Simulation summary

| Formula | Symmetry | Functional | Interband ε2 (3 eV) | Interband ε2 (5 eV) |
|---|---|---|---|---|
| CaIn2Mg2 | I4/mmm | r²SCAN | 13 | 3.4 |